Formula	Space group	Method	Remark	Result	observed
Co3(C4O4)2(OH)2	C2/m	DFT-HSE06	-	electronic permittivity 2.78; refractive index 1.67; birefringence 0.143; reflectance below the gap 0.062; electronic polarisability 29.1 Å³ per formula unit	-
Mo3BaO10	P21/c	DFT-r2SCAN	-	electronic permittivity 4.38; ionic permittivity 17.7; refractive index 2.09; birefringence 0.270; reflectance below the gap 0.125; electronic polarisability 24.5 Å³ per formula unit	-
SnZrGe2O7	C2	DFT-HSE06	-	electronic permittivity 3.97; refractive index 1.99; birefringence 0.092; reflectance below the gap 0.110; electronic polarisability 17.9 Å³ per formula unit	-
Mg3FeSi2O8	Pmc21	r2SCAN+U and HSE06	-	electronic permittivity 2.86; ionic permittivity 4.48; refractive index 1.69; birefringence 0.019; reflectance below the gap 0.066; electronic polarisability 13.4 Å³ per formula unit	-
LiO2	Pbca	DFT-HSE06	-	electronic permittivity 2.50; refractive index 1.58; birefringence 0.135; reflectance below the gap 0.051; electronic polarisability 2.28 Å³ per formula unit	-
KSc2F7	Cmmm	DFT-r2SCAN	-	electronic permittivity 2.29; ionic permittivity 6.81; refractive index 1.51; birefringence 0.032; reflectance below the gap 0.042; electronic polarisability 10.0 Å³ per formula unit	-
Al5O9B	Cmc21	DFT-HSE06	-	electronic permittivity 2.54; refractive index 1.59; birefringence 0.024; reflectance below the gap 0.052; electronic polarisability 13.3 Å³ per formula unit	-
PuOF	P4/nmm	DFT-HSE06	-	electronic permittivity 3.73; refractive index 1.93; birefringence 0.116; reflectance below the gap 0.101; electronic polarisability 5.15 Å³ per formula unit	-
NdVO4	I41/amd	DFT-HSE06	-	electronic permittivity 3.72; refractive index 1.93; birefringence 0.190; reflectance below the gap 0.101; electronic polarisability 9.90 Å³ per formula unit	-
K2AgNbS4	Fddd	DFT-HSE06	-	electronic permittivity 4.09; refractive index 2.02; birefringence 0.274; reflectance below the gap 0.114; electronic polarisability 26.1 Å³ per formula unit	-
InCuTe2	I-42d	DFT-r2SCAN	a coarse k-mesh leaves it low	electronic permittivity 10.6	electronic permittivity = 9.2 (298 K)
TbNiSO7H3	Pnma	DFT-HSE06	-	electronic permittivity 2.88; refractive index 1.70; birefringence 0.019; reflectance below the gap 0.067; electronic polarisability 12.0 Å³ per formula unit	-
SnZnMgSe4	I-4	DFT-HSE06	-	electronic permittivity 5.99; refractive index 2.45; birefringence 0.080; reflectance below the gap 0.176; electronic polarisability 27.5 Å³ per formula unit	-
SrAuO2	C2/m	DFT-HSE06	-	electronic permittivity 5.18; refractive index 2.28; birefringence 0.405; reflectance below the gap 0.152; electronic polarisability 8.79 Å³ per formula unit	-
Se2S	C2	DFT-HSE06	-	electronic permittivity 7.29; refractive index 2.70; birefringence 0.821; reflectance below the gap 0.211; electronic polarisability 12.6 Å³ per formula unit	-
Gd2CF2	P-3m1	DFT-HSE06	-	electronic permittivity 5.92; refractive index 2.43; birefringence 0.590; reflectance below the gap 0.174; electronic polarisability 11.5 Å³ per formula unit	-
Ca2NbVO6	P21/c	DFT-HSE06	-	electronic permittivity 4.79; refractive index 2.19; birefringence 0.032; reflectance below the gap 0.139; electronic polarisability 15.5 Å³ per formula unit	-
Fe4YBaO7	C2	r2SCAN+U and HSE06	has imaginary modes	electronic permittivity 5.12; refractive index 2.26; birefringence 0.527; reflectance below the gap 0.150; electronic polarisability 24.7 Å³ per formula unit; highest polar longitudinal frequency 656 cm-1	-
CuGd3O6	P-1	HSE06, on the structure from r2SCAN+U	-	electronic permittivity 4.74	-
CdMgTe2	Cm	r2SCAN and r2SCAN+rVV10	-	electronic permittivity 6.04; ionic permittivity 2.60; refractive index 2.46; birefringence 0.018; reflectance below the gap 0.178; electronic polarisability 20.3 Å³ per formula unit	-
Ga2S3	R-3m	DFT-HSE06	-	electronic permittivity 7.54; refractive index 2.75; birefringence 0.395; reflectance below the gap 0.217; electronic polarisability 15.4 Å³ per formula unit	Ga2S3 (β, monoclinic, Cc): size of the birefringence = 0.0239 (single crystal); Ga2S3 (γ, F-43m): electronic permittivity = 5.8 (298 K, infrared reflectivity)
Ga2Cs3F9	P63/mmc	DFT-HSE06	-	electronic permittivity 2.15; refractive index 1.47; birefringence 0.004; reflectance below the gap 0.036; electronic polarisability 16.8 Å³ per formula unit	-
CaMn2P4O14	P1	r2SCAN+U and HSE06	-	electronic permittivity 3.04; ionic permittivity 4.48; refractive index 1.74; birefringence 0.175; reflectance below the gap 0.074; electronic polarisability 24.6 Å³ per formula unit	-
CsHSO4	P21/c	DFT-HSE06	-	electronic permittivity 2.23; refractive index 1.49; birefringence 0.040; reflectance below the gap 0.039; electronic polarisability 8.00 Å³ per formula unit	-